Computed values

DFT-r2SCAN predicts that cubic Ag4BiSb [F-43m] has a real relative permittivity (n² − k²) at 633 nm of -13 and an imaginary part of the relative permittivity at 633 nm of 24. r²SCAN+rVV10 gives CaMo6S8 [R-3] a net magnetic moment μ of 0.00 μB per atom. r²SCAN+SOC gives tetragonal Cs2CdSnF6 [P4/mmm] a magnitude of the valence-band spin splitting of 0.00 meV, a VB spin-splitting coefficient α of 0.00 eV Å, a conduction-band spin splitting of 0.00 meV and a spin-splitting strength α in the conduction band of 0.00 eV Å. DFT-r2SCAN predicts that orthorhombic Ti3PtB4 [Pmmm] (on the lattice of V3PtB4) has a mean NN distance of 2.004 Å and an average first-shell bond length around the Ti site of 2.292 Å. r²SCAN+U gives O 1s core-level photoemission in rhombohedral Ba6Ni5O15 [R32] a binding energy E_B (E_VBM = 0) of 528.01 eV. r²SCAN+rVV10 with HSE06 band edges gives Cl on As's site in Ca3AsCl3 [Pm-3m] (in the growth that favours it most) (remark: further charges may be stable) a formation energy in the +2 charge state with the Fermi level at the valence band maximum of -2.70 eV and a formation energy in the +1 charge state with the Fermi level at the valence band maximum of -0.30 eV. DFT-PBEsol gives monoclinic Mg2As2S4BrCl [Cm] a minimum optical phonon frequency ω_min at the Γ point (imaginary modes negative) of 49.19 cm-1, an average high-frequency dielectric constant of 7.330 and a long-wavelength index of refraction (isotropic average) of 2.707. DFT-r2SCAN predicts that cubic Mn3AuN [Pm-3m] has a manganese electric field gradient (V_zz) of -4.40 ×10²¹ V/m², an EFG asymmetry (Mn) of 0.00, an abs(C_Q) for Mn of 35.1 MHz, a highest-frequency Mn NQR line of 10.5 MHz, a gold electric field gradient (V_zz) of 0.00 ×10²¹ V/m² and a nitrogen electric field gradient (V_zz) of 0.00 ×10²¹ V/m². DFT-r2SCAN gives Ba3Fe4Pd2As6 [I4/mmm] a maximum local magnetic moment of 2.93 Bohr magnetons, a μ_0M_s of 0.00 T, an abs((N_↑ − N_↓)/(N_↑ + N_↓)) at E_F of 0.00 % and a lowest energy among non-FM spin configurations, referenced to FM of -265 meV per magnetic atom. r²SCAN+rVV10 with HSE06 band edges gives PtTeS/GaS bilayer (remark: this method failed a lab check: barrier for holes) an E_v(GaS) - E_v(PtTeS) of -0.398 eV. r²SCAN+rVV10 gives R-3m Bi2Te3(0001) with a Fm-3m Pb(111) overlayer a minimum interfacial distance of 3.37 Å and an interface dipole of -0.394 eV. optPBE-vdW predicts that monoclinic CoPtSe4 [P2/m] has a minimum optical phonon frequency ω_min at the Γ point (imaginary modes negative) of 105.0 cm-1.